Cd2Si2Sb3P in C2
functional: DFT-PBEsol
cell volume V: 436.0 Å³
number of atoms in the cell: 16